Sr4PtO6 (R-3c) by DFT (r2SCAN) → centroid of the Sr-projected phonon DOS 147 cm-1, centroid of the Pt-projected phonon DOS 188 cm-1, centroid of the O-projected phonon DOS 383 cm-1
CuIn2PSe2 (I-4m2) by r2SCAN+rVV10 → first moment of the normalized phonon density of states 160 cm-1, Debye temperature from the mean phonon frequency 307 K, maximum phonon gap width Δω_max 89 cm-1, zero-point energy correction 29.8 meV/atom, specific heat c_v at 298 K 0.291 J/(g K)
monoclinic Ba2 O7 Si2 Zn1 (C2/c, #15) by DFT (r2SCAN) → centroid of the Ba-projected phonon DOS 101 cm-1, centroid of the Zn-projected phonon DOS 191 cm-1, centroid of the Si-projected phonon DOS 583 cm-1, centroid of the O-projected phonon DOS 467 cm-1
Cu2CdSiTe2Se2 (Fmm2) by r2SCAN+rVV10 → centroid of the Cu-projected phonon DOS 121 cm-1, centroid of the Cd-projected phonon DOS 94 cm-1, centroid of the Si-projected phonon DOS 330 cm-1, centroid of the Te-projected phonon DOS 121 cm-1, centroid of the Se-projected phonon DOS 152 cm-1
1T-platinum(IV) selenide (P-3m1, #164) by r2SCAN+rVV10 → centroid of the Pt-projected phonon DOS 143 cm-1, centroid of the Se-projected phonon DOS 177 cm-1
AgAlGe2O6 (C2/c) by DFT (r2SCAN) → centroid of the Ag-projected phonon DOS 83 cm-1, centroid of the Al-projected phonon DOS 474 cm-1, centroid of the Ge-projected phonon DOS 300 cm-1, centroid of the O-projected phonon DOS 472 cm-1
monoclinic Al1 Cr1 Ga2 Se6 (C2/c, #15) by DFT (r2SCAN) → centroid of the Ga-projected phonon DOS 171 cm-1, centroid of the Al-projected phonon DOS 248 cm-1, centroid of the Cr-projected phonon DOS 216 cm-1, centroid of the Se-projected phonon DOS 150 cm-1
orthorhombic Ge1 In3 O6 (Cmc21, #36) by DFT (r2SCAN) → first moment of the normalized phonon density of states 305 cm-1, Debye temperature from the mean phonon frequency 585 K, maximum phonon gap width Δω_max 117 cm-1, zero-point energy correction 56.7 meV/atom, specific heat c_v at 298 K 0.396 J/(g K)
orthorhombic Ga1 H5 Sr1 (Pnma, #62) by DFT (r2SCAN) → centroid of the Sr-projected phonon DOS 105 cm-1, centroid of the Ga-projected phonon DOS 139 cm-1, centroid of the H-projected phonon DOS 993 cm-1
monoclinic K1 Na3 O5 W1 (C2/m, #12) by DFT (r2SCAN) → centroid of the K-projected phonon DOS 126 cm-1, centroid of the Na-projected phonon DOS 220 cm-1, centroid of the W-projected phonon DOS 194 cm-1, centroid of the O-projected phonon DOS 431 cm-1
trigonal potassium hexafluoroiridate(IV) (P-3m1, #164) by DFT (r2SCAN) → centroid of the K-projected phonon DOS 112 cm-1, centroid of the Ir-projected phonon DOS 184 cm-1, centroid of the F-projected phonon DOS 279 cm-1
α-dysprosium sesquisulfide by DFT (r2SCAN) → centroid of the Dy-projected phonon DOS 106 cm-1, centroid of the S-projected phonon DOS 240 cm-1
rhombohedral Ca2 O6 Sb1 Y1 (R-3, #148) by DFT (r2SCAN) → centroid of the Ca-projected phonon DOS 202 cm-1, centroid of the Y-projected phonon DOS 205 cm-1, centroid of the Sb-projected phonon DOS 248 cm-1, centroid of the O-projected phonon DOS 411 cm-1
orthorhombic Li1 O2 Tb1 (Pnma, #62) by DFT (r2SCAN) → centroid of the Li-projected phonon DOS 415 cm-1, centroid of the Tb-projected phonon DOS 142 cm-1, centroid of the O-projected phonon DOS 391 cm-1
monoclinic Cu1 O5 S2 (C2/c, #15) by r2SCAN+rVV10 → centroid of the Cu-projected phonon DOS 189 cm-1, centroid of the S-projected phonon DOS 479 cm-1, centroid of the O-projected phonon DOS 456 cm-1
C15 NbCo2 (Fd-3m) by DFT (r2SCAN) → centroid of the Nb-projected phonon DOS 144 cm-1, centroid of the Co-projected phonon DOS 221 cm-1